Formula & Space group & Case & Method & Remark & Result \\
\hline
BiSnSbO6 & P312, no. 149 & Ho substituting for Bi (Ho_Bi), in the growth that favours it most & r²SCAN with HSE06 band edges & - & defect formation energy at mid-gap 0.14 eV \\
MgSnSi2O7 & C2 & - & HSE06+BSE & - & Eb^exc of the direct-exciton ground state 0.673 eV; spectral position of the lowest-energy bright exciton 4.832 eV; 589 nm reflectivity 8.458 %; RI at 589 nm 1.820 \\
YScInN3 & Imm2, no. 44 & +1.5% uniaxial strain along [001] & MS2 & - & atomic volume 13.0 Å³/atom \\
Bi3B4Br5 & P1, no. 1 & (101) face & r²SCAN+rVV10 & perhaps lowered by a distortion & surface energy per unit area 0.19 J m-2 \\
TiI3Br & P21/m, no. 11 & - & r²SCAN+rVV10 & - & E_hull 12 meV per atom; E_coh per atom 3.11 eV atom⁻¹; mass per unit volume 4.08 g/cm^3; E_form (SOC) -0.945 eV atom⁻¹ \\
YCu6O8Cl & Fm-3m, no. 225 & - & DFT-r2SCAN & metallic, and in good metals electrons carry most of the heat & Pugh's ratio B/G 2.87; longitudinal wave velocity 6.51 km s⁻¹; transverse speed of sound 3.17 km s⁻¹; mean sound velocity vm 3.56 km s⁻¹; θD 462 K; lower limit of lattice thermal conductivity 1.4 W/m·K \\
CaPtSe6 & P-1, no. 2 & - & DFT-PBEsol & - & lowest optical phonon frequency at Γ (imaginary shown as negative) 19.26 1/cm \\
C14H14Cu2I2N4 & C2/c, no. 15 & - & r²SCAN+rVV10 & - & mean Bader basin volume V_Bader of Cu 13.8 Å³; mean Bader basin volume V_Bader of C 9.8 Å³; mean Bader basin volume V_Bader of N 13.5 Å³; mean Bader basin volume V_Bader of H 6.7 Å³; mean Bader basin volume V_Bader of I 48.7 Å³ \\
amorphous Sc2O3 & - & interstitial N, mean over sites & DFT-HSE06 & this method failed its lab check; a learned potential made the glass & effective correlation energy U for charge state 0 0.14 eV; effective correlation energy U for charge state -1 0.68 eV; effective correlation energy U for charge state -2 -0.68 eV \\
2H-MoSe2 & P63/mmc, no. 194 & Se self-interstitial (Se_i) & r²SCAN+rVV10 with HSE06 band edges & further charges may be stable & 0–0 transition energy for hole capture starting from charge state -2 1.14 eV; lattice reorganization energy λ (h⁺ capture, initial q = -2) 0.11 eV; mean phonon energy Eph for capture of a hole by the -2 charge state 14 meV; Huang–Rhys factor S (lower bound, hole capture, q = -2) 7.8; crossing-point barrier for nonradiative multiphonon hole capture by the center in charge state -2 2.45 eV; luminescence peak if a centre of charge -2 captures a hole radiatively 1.03 eV \\
PdCoO2 deposited on CdTe(001) & - & - & r²SCAN with HSE06 band edges & this method failed a lab check: a barrier's change between two contacts on one III–V crystal; this method failed a lab check: a barrier's change between two nitrides or other such compounds on Si or Ge & electron barrier height 1.11 eV; hole barrier height 0.13 eV \\
SiO2(110) (I-42d)/TiO2(101) (I41/amd) interface & - & - & r²SCAN+rVV10 & - & minimum distance across the interface d_min 1.64 Å \\
Ni5GeSi & P4/mmm & - & DFT-PBEsol & - & ΔHf -0.40 eV atom⁻¹ \\
Sn3Pb3Se5Te & P3m1 & - & r²SCAN+rVV10 & doubtful: it includes the strain energy of another functional's geometry & ΔHf -0.52 eV atom⁻¹ \\
ReTiSe4 & Cmmm, no. 65 & - & PBEsol+DMFT & - & largest screened d-shell local moment in the paramagnetic phase 0.114 μ_B; maximum equal-time d-shell moment 1.542 μ_B; mass enhancement factor 1.035 \\
Fe7Mo6 & R-3m & - & PBEsol+DMFT & - & largest screened d-shell local moment in the paramagnetic phase 0.660 μ_B; maximum equal-time d-shell moment 1.934 μ_B; mass enhancement factor 1.633 \\
ZrAuAl & F-43m & +2% biaxial strain in the (001) plane & DFT-r2SCAN & - & theoretical lowest direct band-gap energy E_dir 0.608 eV \\
Ca3Fe2N4 & Imm2, no. 44 & - & DFT-r2SCAN & - & fractional change in magnetic moment per fractional change in volume 0.45; B 70.6 GPa \\
4H-SiC–amorphous AlTaO4 interface & - & - & DFT-r2SCAN & a learned potential made the glass & density of the insulating layer 5.260 g/cm^3; high-frequency dielectric constant of the insulator 3.216 \\
wurtzite ZnO & P63mc & - & AFQMC on cohesion (against r²SCAN) & - & change in cohesive energy on going from DFT to auxiliary-field QMC 0.03 eV atom⁻¹ \\
PdNb4S8 & P63/mmc, no. 194 & - & DFT-r2SCAN & - & density of states at the Fermi energy 0.64 per eV per atom \\
HgCr2(P2O7)2 & P-1 & - & r²SCAN+U & - & electron DOS mass mde 1.5 m_0; effective conduction band density of states (300 K) 4.7e+19 cm⁻³; E(next same-spin CB) − E(lowest CB) 0.36 eV; hole effective mass 6.2 m_0; valence band DOS mass 7.1 m_0; valence-band effective DOS at 300 K 4.7e+20 cm⁻³ \\
Cu2Al3 & P-3m1, no. 164 & +2.4% shear strain between [11-20] and [0001] & DFT-r2SCAN & without LO-TO splitting & highest phonon wavenumber at q = 0 (without LO–TO splitting) 361 1/cm \\
Sr2SeF2 & I4/mmm, no. 139 & - & DFT-r2SCAN & - & minimum strontium–fluorine bond distance d_min 2.46 Å; minimum strontium–selenium bond distance d_min 3.35 Å \\
CuP2 & P21/c, no. 14 & - & DFT-r2SCAN & - & electron DOS mass mde 1.5 m_0; effective conduction band density of states (300 K) 4.7e+19 cm⁻³; energy separation to the next conduction band 0.13 eV; hole effective mass 0.56 m_0; valence band DOS mass 2.1 m_0; valence-band effective DOS at 300 K 7.4e+19 cm⁻³ \\
amorphous Ta23.5Hf3.8Si2.1O70.6 & - & - & r²SCAN+rVV10 & a learned potential made the glass & ε∞ 4.18; static relative permittivity 17.5 \\
CdPH & Ama2, no. 40 & - & DFT-HSE06 & - & theoretical Eg^dir 1.44 eV; theoretical band gap with SOC 0.79 eV \\
Ca8AsP3Br4 & R-3m, no. 166 & - & r²SCAN+rVV10 & - & hole eff. mass (ab plane) 1.6 m_0; m*h,∥c 3.5 m_0 \\
Tl3MnCl5 & I4/mcm, no. 140 & - & DFT-HSE06 & - & theoretical band gap Eg 3.92 eV \\
tellurohauchecornite (BiNi9TeS8) & - & neutral Te vacancy (V_Te), Te-rich & DFT-r2SCAN & - & formation energy 1.00 eV \\
SrCa4S5 & C2/m, no. 12 & - & DFT-HSE06 & - & theoretical lowest direct band-gap energy E_dir 4.011 eV \\
LaY2TaO7 & Cmcm, no. 63 & (001) face, top layer 2 O, then LaTa, from the bulk band edges & DFT-HSE06 & - & conduction band minimum below the vacuum level 1.13 eV \\